DFT results

DFT (r2SCAN) gives RhTi2Si2 [P4/mbm, no. 127] a cell volume of 145.2 Å³, a number of formula units Z of 2 and a volume per atom of 14.52 Å³.